DFT results

## Ga₄Au₃RhY₂ (P4̄m2, tetragonal)
r2SCAN results
plasma frequency: 4.50 eV
rms Fermi velocity: 5.85 ×10⁵ m/s
resistivity times mean free path: 14.8 ×10⁻¹⁶ Ω m²
lowest plasma frequency: 4.29 eV
highest plasma frequency: 4.60 eV
resistivity times mean free path along best axis: 13.8 ×10⁻¹⁶ Ω m²

## Zn₅CuLa₆ (Immm, orthorhombic)
r2SCAN results
plasma frequency: 3.56 eV
rms Fermi velocity: 3.73 ×10⁵ m/s
resistivity times mean free path: 16.7 ×10⁻¹⁶ Ω m²
lowest plasma frequency: 3.24 eV
highest plasma frequency: 3.81 eV
resistivity times mean free path along best axis: 14.8 ×10⁻¹⁶ Ω m²

## AuAg₂Ba₃ (Cmmm, orthorhombic)
r2SCAN results
plasma frequency: 4.40 eV
rms Fermi velocity: 5.24 ×10⁵ m/s
resistivity times mean free path: 14.1 ×10⁻¹⁶ Ω m²
lowest plasma frequency: 4.38 eV
highest plasma frequency: 4.43 eV
resistivity times mean free path along best axis: 13.9 ×10⁻¹⁶ Ω m²

## Zr₃Hf₃GeSb₂ (P6̄2m, hexagonal)
r2SCAN results
plasma frequency: 1.78 eV
rms Fermi velocity: 3.23 ×10⁵ m/s
resistivity times mean free path: 52.4 ×10⁻¹⁶ Ω m²
lowest plasma frequency: 1.76 eV
highest plasma frequency: 1.81 eV
resistivity times mean free path along best axis: 52.1 ×10⁻¹⁶ Ω m²

## RuUB₄ (Cmmm, orthorhombic)
r2SCAN results
plasma frequency: 2.09 eV
rms Fermi velocity: 1.89 ×10⁵ m/s
resistivity times mean free path: 24.3 ×10⁻¹⁶ Ω m²
lowest plasma frequency: 2.04 eV
highest plasma frequency: 2.15 eV
resistivity times mean free path along best axis: 22.4 ×10⁻¹⁶ Ω m²

## Cu₂SiSe₃ (Imm2, orthorhombic)
r2SCAN results
plasma frequency: 0.58 eV
rms Fermi velocity: 2.28 ×10⁵ m/s
resistivity times mean free path: 376 ×10⁻¹⁶ Ω m²
lowest plasma frequency: 0.34 eV
highest plasma frequency: 0.87 eV
resistivity times mean free path along best axis: 178 ×10⁻¹⁶ Ω m²

## GaInAu₂La (P4/nmm, tetragonal)
r2SCAN results
plasma frequency: 4.69 eV
rms Fermi velocity: 5.80 ×10⁵ m/s
resistivity times mean free path: 13.8 ×10⁻¹⁶ Ω m²
lowest plasma frequency: 3.30 eV
highest plasma frequency: 5.25 eV
resistivity times mean free path along best axis: 11.3 ×10⁻¹⁶ Ω m²

## Fe₄CaAs₃ (Pnma, orthorhombic)
r2SCAN results
plasma frequency: 1.67 eV
rms Fermi velocity: 1.87 ×10⁵ m/s
resistivity times mean free path: 36.1 ×10⁻¹⁶ Ω m²
lowest plasma frequency: 1.12 eV
highest plasma frequency: 2.29 eV
resistivity times mean free path along best axis: 20.6 ×10⁻¹⁶ Ω m²

## Ag₂Ba₈Ge (Cm, monoclinic)
r2SCAN results
plasma frequency: 1.01 eV
rms Fermi velocity: 1.63 ×10⁵ m/s
resistivity times mean free path: 83.7 ×10⁻¹⁶ Ω m²
lowest plasma frequency: 0.87 eV
highest plasma frequency: 1.17 eV
resistivity times mean free path along best axis: 65.5 ×10⁻¹⁶ Ω m²

## ZnAgPdHf (F4̄3m, cubic)
r2SCAN results
plasma frequency: 5.01 eV
rms Fermi velocity: 5.36 ×10⁵ m/s
resistivity times mean free path: 11.1 ×10⁻¹⁶ Ω m²

## AlAgCu₂Y₄ (R3̄m, rhombohedral)
r2SCAN results
plasma frequency: 3.37 eV
rms Fermi velocity: 3.84 ×10⁵ m/s
resistivity times mean free path: 18.0 ×10⁻¹⁶ Ω m²
lowest plasma frequency: 3.21 eV
highest plasma frequency: 3.45 eV
resistivity times mean free path along best axis: 17.3 ×10⁻¹⁶ Ω m²

## Pt₂Rh₄Mg₂B (I4/mmm, tetragonal)
r2SCAN results
plasma frequency: 4.93 eV
rms Fermi velocity: 4.30 ×10⁵ m/s
resistivity times mean free path: 9.02 ×10⁻¹⁶ Ω m²
lowest plasma frequency: 4.83 eV
highest plasma frequency: 5.12 eV
resistivity times mean free path along best axis: 8.32 ×10⁻¹⁶ Ω m²